DD-RSH-CAM with spin-orbit coupling gives monoclinic PbMg$_{15}$Te$_{8}$S$_{8}$ (C2, No. 5) a calculated energy band gap of 2.93 eV. HSE06 predicts that monoclinic RbTlSe (P2$_{1}$/m, No. 11) has a calculated energy band gap of 1.91 eV. optPBE-vdW gives orthorhombic TiHf$_{2}$NbC$_{4}$ (Pmm2, No. 25) a calculated energy band gap of 0.00 eV. GW (G0W0@r²SCAN) gives tetragonal Ba$_{2}$HfS$_{4}$ (I4/mmm, No. 139) a calculated energy band gap of 2.09 eV. HSE06 gives tetragonal YAu$_{2}$In$_{2}$ (I4/mmm, No. 139) a calculated energy band gap of 0.00 eV. HSE06 predicts that a (110) film of ZrTe (about 10 Å thick) has a calculated energy band gap of 0.00 eV. HSE06 gives trigonal AgPt$_{2}$Se$_{3}$ (P$\bar{3}$m1, No. 164) a calculated energy band gap of 0.56 eV. r²SCAN gives monoclinic Ba$_{4}$Sn$_{5}$Ge$_{2}$ (P2/m, No. 10) a calculated energy band gap of 0.00 eV.